DFT results

Crystal	Space group	Theory	Result
LuEuWC$_{2}$	Pnma	PBE+U	unit cell volume 355.8 Å³; number of formula units Z 4; volume per atom 17.79 Å³
V$_{3}$B$_{4}$	Immm	r2SCAN meta-GGA	volume of the unit cell 118.1 Å³; number of atoms in the cell 14; volume per atom 8.436 Å³